DFT results

* NbSbO5 [C2/c], temperature: 300, mass of: Nb, mass: 180.9: Boltzmann equation in PET-MAD, on a structure that the potential relaxed and DFT didn't, with Nb's mass set to 180.9 phonon ⟨Γ/ω⟩ at 300 K (MLIP, BTE, modified mass for one element) 11.6 %